Computed values

Compound  Space group  Functional  Remark  Result
LaIn3  Pm-3m  DFT-PBEsol  without LO-TO splitting  highest optical phonon frequency at Γ 145 cm⁻¹
LaMgFeH5  Imm2, No. 44  DFT-HSE06  -  calculated energy gap 1.1 eV
Cs2Ni4As3P  P4mm, No. 99  DFT-PBE  -  heat of formation -0.4 eV per atom
Th3Al6H  P3m1, No. 156  DFT-r2SCAN  -  mass density 6.81 g/cc; atomization energy per atom 4.63 eV per atom; density of states at the Fermi level 0.475 per eV per atom